HSE gives KLa$_2$RuO$_6$ [C2/m] (remark: not the ground state) an E$_{form}$ of -2.35 eV atom⁻¹. r²SCAN predicts that Sc$_2$AlF$_9$ [P$\bar{3}$m1] has a density-of-states mass of conduction electrons of 14 m_0, a conduction-band effective DOS at 300 K of 1.4e+21 cm⁻³, an energy difference between the first and second conduction bands of 0.00 eV, a hole mass of 3.9 m_0, a m$_h$* (DOS) of 17 m_0 and a N$_V$ (300 K) of 1.7e+21 cm⁻³. r²SCAN gives Y4Ir7Ge6 [Im-3m] an Y-4d N(E$_F$) per eV per Y atom of 0.36, an Ir-5d N(E$_F$) per eV per Ir atom of 0.35, a Ge-4s N(E$_F$) per eV per Ge atom of 0.008 and a Ge-4p N(E$_F$) per eV per Ge atom of 0.13. r²SCAN gives Heusler NbRu2Ga [Fm-3m] an atomic volume of 14.6 A^3/atom.